DFT results

According to r²SCAN+rVV10, C14H17N5 [P-1, no. 2] has an electron mass (at 18° from b) of 1.3 m_e, an electron mass (at 21° from a) of 2.0 m_e and an electron mass (at 13° from the normal to the ab plane) of 6.2 m_e.
At the HSE level, PtZnBa3O6 [R-3c, no. 167] shows a theoretical band gap of 4.32 eV.